Calculated properties

Calculations on thortveitite-type Sc2Si2O7 with r2SCAN, on the structure from HSE06 yield a high-frequency dielectric constant calculated with r2SCAN of 3.33.